Q: What does DFT-HSE06 give for Sr6CdZrB6O18 (R-3)?
A: The ε∞ is 3.03, the optical index n is 1.74, the refractive index anisotropy (Δn) is 0.037, the electronic zero-frequency reflectivity R(0) is 0.073 and the electronic polarizability αe is 38.9 Å³ per formula unit.

Task: estimate the r2SCAN+rVV10 shifted to the HSE06 gap result for GdCsSeS (P-6m2).
Answer: zero-frequency electronic refractive index 2.26, ε∞ 5.09, index of refraction at 589 nm 2.39, long-wavelength refractive-index anisotropy 0.071, birefringence Δn at 589 nm 0.102 and Vd 11

Q: What does PET-OMat-S (machine-learned potential) give for WAl8 (I4/mmm)?
A: The volume is 16.0 Å³ per atom.

Q: What does DFT-r2SCAN give for AlAu8 (I4/mmm)?
A: The ΔEf is -0.09 eV/atom.

Task: estimate the DFT-r2SCAN result for TiNbGe2Sb2 (P4mm).
Answer: nearest-neighbour Ge–Ge distance 2.63 Å, Ti–Ge nearest-neighbor distance 2.74 Å, Nb–Ge nearest-neighbor distance 2.76 Å, Ti–Sb nearest-neighbor distance 2.85 Å and Nb–Sb nearest-neighbor distance 2.88 Å

Q: What does r2SCAN+rVV10 give for Pb3Tl5Cl12 (P-62m)?
A: The N(EF) with SOC is 0.51 per eV per atom.

Task: estimate the r2SCAN+U result for CrPO4 (P-1).
Answer: ΔEf -2.40 eV/atom

Q: What does DFT-HSE06 give for Na2YAgIBr5 (P1)?
A: The electron effective mass m* is 0.42 m_e.

Task: estimate the DFT-r2SCAN result for Mg2Sr2P3 (C2/m).
Answer: electron Fröhlich coupling constant 1.09, binding energy of the electron polaron 38 meV, electron polaron effective mass 0.75 m_e, hole Fröhlich coupling constant 1.21, Eb (hole polaron) 42 meV and m_pol (holes) 0.86 m_e

Q: What does r2SCAN with HSE06 band edges give for an Au3Ca gate electrode on amorphous Al2O3 (remark: a learned potential made the glass; doubtful)?
A: The p-type barrier height is 4.49 eV.

Task: estimate the DFT-r2SCAN result for Co5MnHf6 (Cmmm).
Answer: m(Mn) 0.26 μB

Q: What does r2SCAN with HSE06 band edges give for Si_Ga in W2GaLiO8 (P2/c) (remark: further charges may be stable)?
A: The emission linewidth at room temperature for hole capture by the 0 charge state is 0.67 eV.